With HSE06 hybrid DFT, we obtain for AcH2F (P63/mmc) a computed VBM–CBM gap of 3.31 eV.